r2SCAN run on Y6ScGaN8 (C2/m), neutral Ga-on-Y antisite (site 3 of 3), 32-atom cell finished: calculated widest gap near the Fermi level = 1.075 eV, calculated gap between filled and empty levels = 1.075 eV
HSE06@PBE run on GaInTe2, nanosheet, 2L, θ = 180°, Te atop In (remark: doubtful) finished: electron affinity = 4.0 eV
VASP (PBE+U) run on Ba point defect in the Al6Ga30N36 host finished: level above the valence edge = 1.322 eV, barrier to hole capture = 0.434 eV, DLTS peak temperature = 675 K, radiative electron capture coefficient = 0.105 10⁻¹³ cm³/s
PBEsol run on L12 Cu3Al finished: volume = 12 Å³/atom
r²SCAN+rVV10 run on boron subarsenide (B6As) finished: density = 3.61 g/cm³, energy above competing phases = -177 meV/atom, cohesive energy = 6.05 eV/atom [lab value: density = 3.58 g/cm³ (rhombohedral)]
r²SCAN+rVV10 run on TiGe2O6 (P-31m), no spin finished: density = 5.61 g/cm³, cohesive energy = 5.68 eV/atom
r²SCAN+rVV10 run on GdNaCl4 (P-1) (remark: the magnetic order is undecided) finished: magnetic moment = 0.0 μB/atom
PBEsol run on rock-salt MgSe (Fm-3m) finished: calculated band gap = 1.8 eV [lab value: MgSe (zincblende, F-43m): band gap = 4.0 eV]